First-principles data

Q: What does PBEsol+DMFT give for Ge₂VF₈ (C2/m)?
A: The largest long-lived d-shell local moment in the paramagnetic state is 1.884 Bohr magnetons and the largest instantaneous d-shell moment m_inst is 2.120 Bohr magnetons.

Task: estimate the a learned potential, on a structure that the potential relaxed and DFT didn't result for ScFeRuAl (F-43m).
Answer: MLIP-relaxed volume (no DFT relaxation) 14.50 Å³ per atom, MLIP formation energy (MLIP-relaxed structure, no DFT relaxation) -0.354 eV atom⁻¹ and MLIP energy above competing phases (MLIP-relaxed structure, no DFT relaxation) 147 meV/atom

Task: estimate the r2SCAN+U result for BiCoSbO₆ (P4₂nm).
Answer: single-axis rms displacement u_rms (Bi, 298 K) 0.057 Å, single-axis rms displacement u_rms (Co, 298 K) 0.068 Å, single-axis rms displacement u_rms (Sb, 298 K) 0.055 Å and single-axis rms displacement u_rms (O, 298 K) 0.081 Å

Q: What does r2SCAN+U give for NiIrO4 (I41md)?
A: The color coordinate L* is 70, the a* coordinate in CIELAB color space is -1, the CIE 1976 b* coordinate is 9 and the chroma in the CIE L*a*b* colour space is 9.

Task: estimate the DFT (r2SCAN) result for CaAg₂Sb₂ (Cmcm).
Answer: wavelength of the reflectance dip 470 nm and minimum reflectance of the dip 37 %

Task: estimate the hybrid DFT (HSE06) result for MnCoGe (I4mm) (remark: doubtful: it relaxed to a cell whose proportions differ from the given one's by over 8%).
Answer: atomic volume 14 Å³ per atom

Q: What does DFT (r2SCAN) give for rhodium silicide (RhSi) (P2₁/c)?
A: The G-modulus is 99 GPa and the elastic modulus is 254 GPa.

Task: estimate the a dielectric-dependent hybrid + SOC result for KNbO3/BiGa0.75In0.25O3 on BiGa0.75In0.25O3(001).
Answer: VBM of KNbO₃ relative to BiGa₀.₇₅In₀.₂₅O₃ -0.832 eV, calculated Eg(KNbO₃) 2.959 eV and calculated Eg(BiGa₀.₇₅In₀.₂₅O₃) 3.402 eV

Q: What does DFT (r2SCAN) give for LaTa₃O₆ (P6₃/mcm)?
A: The formation energy from the elements is -3.0 eV atom⁻¹.

Q: What does r2SCAN+rVV10 give for non-crystalline (SnO₂)₀.₅₀₃(ZnO)₀.₃₈(In₂O₃)₀.₁₁₇ (remark: a learned potential made the glass)?
A: The density ρ is 6.395 g/cm3, the Young's modulus E is 111.933 GPa, the mean coordination of the cations is 5.284, the average bond length is 2.066 Å and the E_form is -1.721 eV atom⁻¹.

Task: estimate the DFT-PBEsol result for potassium azide (KN₃) (R-3m).
Answer: second-order elastic constant C13 16.78 GPa, second-order elastic constant C33 52.18 GPa, second-order elastic constant C44 2.37 GPa, isotropic Poisson ratio (VRH) 0.390, vL (polycrystal) 3.805 km/s and vt (polycrystal) 1.615 km/s

Task: estimate the DFT (r2SCAN) result for Na₂SrCeS₄ (P2/m).
Answer: formation energy from the elements -1.9 eV atom⁻¹

Task: estimate the DFT (r2SCAN) result for Ba₂SnP₂ (P2₁/c).
Answer: average bond length from Sn to its 3 closest atoms 2.616 Å

Task: estimate the optB88-vdW result for Au₂Cu (Cmmm).
Answer: density of states within about 0.4 eV of the Fermi energy 0.274 states/eV per atom

Task: estimate the r2SCAN+rVV10 result for Cm AlGa3N4(010) [wurtzite (11-20)] on Cmc21 Bi2SiO5(100).
Answer: smallest cross-interface atomic separation 1.79 Å

Task: estimate the DFT (r2SCAN) result for BaEr2CuO5 (Pnma).
Answer: effective hole mass parallel to a 10 m₀, b-axis hole effective mass 17 m₀ and c-axis hole mass mh,c 31 m₀

Task: estimate the DFT (r2SCAN) result for Ba₂Zn₃In₄Sn (P-4m2).
Answer: Zn–In nearest-neighbor distance 2.70 Å, In–Sn nearest-neighbor distance 2.91 Å and Ba–In nearest-neighbor distance 3.61 Å

Q: What does DFT (r2SCAN) give for Al₂TeS₄ (I4/m)?
A: The static dielectric constant is 16.

Task: estimate the r2SCAN+rVV10 result for an orthorhombic CaSnO₃ (010)/ZnIn₂Se₄ (100) stack.
Answer: work of separation 0.636 J m-2, smallest cross-interface atomic separation 2.02 Å and interfacial dipole shift -0.753 eV

Q: What does DFT (r2SCAN) give for VCo₃ (Pm-3m)?
A: The reflectivity (450 nm) is 67 %, the reflectivity (550 nm) is 66 %, the reflectivity (633 nm) is 67 % and the reflectivity (650 nm) is 67 %.

Q: What does r2SCAN+rVV10 give for NaPbVO4 (P21/m)?
A: The formation energy from the elements is -2.2 eV atom⁻¹.

Task: estimate the DFT (r2SCAN) result for MgInF₅ (C2/c).
Answer: density ρ 3.89 g/cm3, energy above the convex hull of competing phases 134 meV/atom and cohesive energy per atom 4.33 eV atom⁻¹

Task: estimate the DFT (r2SCAN) result for YFeCoSi₂ (I-4m2).
Answer: Co–Si nearest-neighbor distance 2.26 Å, Fe–Si nearest-neighbor distance 2.26 Å and Y–Si nearest-neighbor distance 3.05 Å

Task: estimate the r2SCAN shifted to the HSE06 gap result for TlCuPaS3 (Cmcm).
Answer: n (E ∥ a, λ = 589 nm) 2.75, nb(589 nm) 2.49 and index of refraction for c-polarized light (589 nm) 2.72